Computed values

r2SCAN+rVV10 run on silver metasilicate (space group Pca2₁, orthorhombic) finished: magnetic moment per formula unit = 0.00 μB
r²SCAN run on Mn₄OSe₃ (space group R3m, rhombohedral) finished: magnetic moment per formula unit = 10.0 μB
PBE+U run on Co₂CrO₅ (space group Cmcm, orthorhombic) (remark: another spin order may be lower) finished: magnetic moment per formula unit = 2.0 μB
HSE run on SrLa₂Re₄O₁₂ (space group Pmm2, orthorhombic) finished: magnetic moment per formula unit = 0.00 μB
r²SCAN run on Sc₂TiAl (space group Cmcm, orthorhombic) (remark: the magnetic order is undecided) finished: magnetic moment per formula unit = 2.47 μB
r²SCAN run on Fe₂Ni₉Sb (space group P4/mmm, tetragonal) finished: magnetic moment per formula unit = 0.00 μB
r2SCAN+rVV10 run on Sc₅AsTe₅ (space group C2/m, monoclinic) finished: magnetic moment per formula unit = 0.00 μB
r²SCAN run on CsTaO₂(OH)₂ (space group Ama2, orthorhombic) finished: magnetic moment per formula unit = 0.00 μB